{"compound": "YSc2Au6", "space_group": "C2/m, #12", "method": "r²SCAN", "reflectance (450 nm) [%]": 47, "reflectance (550 nm) [%]": 49, "reflectance (633 nm) [%]": 50, "reflectance (650 nm) [%]": 50}
{"compound": "Ca2TaPt4Ge3", "space_group": "P-4m2, #115", "method": "r²SCAN", "reflectance (450 nm) [%]": 50, "reflectance (550 nm) [%]": 46, "reflectance (633 nm) [%]": 45, "reflectance (650 nm) [%]": 46}
{"compound": "ThGeN", "space_group": "P21/m, #11", "method": "r²SCAN", "reflectance (450 nm) [%]": 39, "reflectance (550 nm) [%]": 38, "reflectance (633 nm) [%]": 32, "reflectance (650 nm) [%]": 32}
{"compound": "SrMgRh4", "space_group": "F-43m", "method": "r²SCAN", "reflectance (450 nm) [%]": 58, "reflectance (550 nm) [%]": 67, "reflectance (633 nm) [%]": 74, "reflectance (650 nm) [%]": 76}
{"compound": "Ca2AuGa", "space_group": "P21/m", "method": "r²SCAN", "reflectance (450 nm) [%]": 53, "reflectance (550 nm) [%]": 65, "reflectance (633 nm) [%]": 70, "reflectance (650 nm) [%]": 70}
{"compound": "Mo5CrGa2", "space_group": "P-4m2, #115", "method": "r²SCAN", "reflectance (450 nm) [%]": 57, "reflectance (550 nm) [%]": 60, "reflectance (633 nm) [%]": 62, "reflectance (650 nm) [%]": 62}
{"compound": "InSbS2", "space_group": "R-3m", "method": "r²SCAN+rVV10", "reflectance (450 nm) [%]": 38, "reflectance (550 nm) [%]": 45, "reflectance (633 nm) [%]": 41, "reflectance (650 nm) [%]": 38}
{"compound": "PdPtCuAl", "space_group": "Pmmm, #47", "method": "r²SCAN", "reflectance (450 nm) [%]": 56, "reflectance (550 nm) [%]": 61, "reflectance (633 nm) [%]": 61, "reflectance (650 nm) [%]": 61}
{"compound": "Mn5Ru3", "space_group": "Pmmm, #47", "method": "r²SCAN", "reflectance (450 nm) [%]": 53, "reflectance (550 nm) [%]": 50, "reflectance (633 nm) [%]": 53, "reflectance (650 nm) [%]": 54}
{"compound": "Pd6Sn2S", "space_group": "P-62m, #189", "method": "r²SCAN", "reflectance (450 nm) [%]": 50, "reflectance (550 nm) [%]": 56, "reflectance (633 nm) [%]": 57, "reflectance (650 nm) [%]": 59}
{"compound": "LaPdAg", "space_group": "P-62m, #189", "method": "r²SCAN", "reflectance (450 nm) [%]": 38, "reflectance (550 nm) [%]": 44, "reflectance (633 nm) [%]": 53, "reflectance (650 nm) [%]": 54}
{"compound": "SrCu2GeP", "space_group": "I4mm, #107", "method": "r²SCAN", "reflectance (450 nm) [%]": 41, "reflectance (550 nm) [%]": 39, "reflectance (633 nm) [%]": 41, "reflectance (650 nm) [%]": 42}